Calculated properties

Q: What does PBE give for brownmillerite Sr2In2O5 (space group Ima2)?
A: The cell volume (36 atoms) is 581.3 Å³.

Task: estimate the PET-OMat-S+D3(BJ) (machine-learned potential) result for Rb2SnBr2Cl4 (space group I4/mmm).
Answer: unit cell volume 554.5 Å³ and number of atoms in the cell 18

Task: estimate the HSEsol result for BiIn24Al7N32 (space group P1).
Answer: unit cell volume (Z = 1) 897.9 Å³ and volume per atom 14.03 Å³

Q: What does optB86b-vdW give for pseudowollastonite-type SrSiO3?
A: The cell volume (Z = 12) is 895.8 Å³ and the volume per atom is 14.93 Å³.

Q: What does MACE-MPA-0+D3(BJ) (machine-learned potential) give for trigonal SbI3?
A: The unit cell volume (hexagonal axes, 24 atoms) is 952.4 Å³ and the volume per atom is 39.69 Å³.

Q: What does HSE06 give for Ag8Sn (space group I4/mmm)?
A: The unit cell volume (Z = 2) is 329.4 Å³.

Task: estimate the r2SCAN result for Mn2InC2 (space group Cmmm) (remark: not the ground state; doubtful).
Answer: conventional cell volume (10 atoms) 123.6 Å³

Q: What does LDA give for Fe2P-type Ni2P?
A: The cell volume (9 atoms) is 94.38 Å³.

Task: estimate the SevenNet-0 (machine-learned potential) result for tetragonal BaO2.
Answer: cell volume (Z = 2) 104.3 Å³

Task: estimate the r2SCAN result for PtCu6Al7 (space group P2/m).
Answer: cell volume (Z = 1) 184.5 Å³ and volume per atom 13.18 Å³

Task: estimate the PBE result for HfGa4 (space group Cmcm).
Answer: unit cell volume (20 atoms) 350.2 Å³

Task: estimate the r2SCAN result for Zr2PdZn3In2 (space group P-4m2).
Answer: conventional cell volume (Z = 1) 143.3 Å³ and volume per atom 17.91 Å³

Task: estimate the r2SCAN result for FeCoPd5 (space group R3m).
Answer: volume of the conventional unit cell (hexagonal axes) 297.4 Å³ and number of atoms in the cell 21

Task: estimate the r2SCAN result for LiLa2P2 (space group P4/nmm).
Answer: conventional cell volume 238.6 Å³ and number of atoms in the cell 10

Q: What does r²SCAN+D4 give for As2O3 (space group F-43m)?
A: The conventional cell volume (80 atoms) is 926.4 Å³ and the volume per atom is 11.58 Å³.

Q: What does r²SCAN+rVV10 give for WNi3P4 (space group P-6m2)?
A: The unit cell volume is 102.7 Å³, the number of atoms in the cell is 8 and the volume per atom is 12.84 Å³.

Q: What does PET-OMat-S (machine-learned potential) give for CoFe2Cu2 (space group P2/m)?
A: The unit cell volume (10 atoms) is 116.0 Å³.

Q: What does r2SCAN give for HgInGaSe4 (space group C2)?
A: The unit cell volume (14 atoms) is 385.2 Å³ and the volume per atom is 27.51 Å³.

Task: estimate the optB86b-vdW result for MgThSnBr8 (space group I-4).
Answer: volume of the conventional unit cell (Z = 2) 690.4 Å³ and volume per atom 31.38 Å³

Q: What does LDA give for zinc-blende Si0.5Ge0.5 (space group F-43m)?
A: The unit cell volume is 167.5 Å³, the number of atoms in the cell is 8 and the volume per atom is 20.94 Å³.

Q: What does r2SCAN give for In4Ga5Bi (space group Pmmn)?
A: The unit cell volume (20 atoms) is 472.8 Å³ and the volume per atom is 23.64 Å³.

Task: estimate the optB86b-vdW result for 1T-PtSe2 (space group P-3m1).
Answer: unit cell volume (Z = 1) 61.77 Å³

Q: What does PBEsol give for Ba2ZnSeO6 (space group Fm-3m)?
A: The unit cell volume (40 atoms) is 501.3 Å³.

Q: What does PET-MAD-S 1.6 (machine-learned potential) give for Y4P4TeSe3 (space group Cm)?
A: The volume of the conventional unit cell (24 atoms) is 534.7 Å³ and the volume per atom is 22.28 Å³.